Computed values

## ScHfGa4 (Immm)
r2SCAN results
remark: metallic, and in good metals electrons carry most of the heat
B/G ratio: 1.92
longitudinal speed of sound: 4.73 km/s
vt: 2.62 km/s
vm: 2.92 km/s
Debye temperature TD: 337 K
minimum lattice thermal conductivity κ_min: 0.83 W/m-K

## NiSO4 (P21/m)
r2SCAN+U+rVV10 results
maximum sphere-projected spin moment: 1.72 μ_B
average spin splitting in the highest 1 eV of occupied states: 0.048 eV
avg. spin splitting (CBM to CBM + 1 eV): 0.006 eV
energy of the lowest competing magnetic order relative to the lowest altermagnetic order: 0.0 meV per magnetic atom
experiment: NiSO4 (CrVO4 type, Cmcm): ordered moment 2.1 μB (for Ni, neutron diffraction)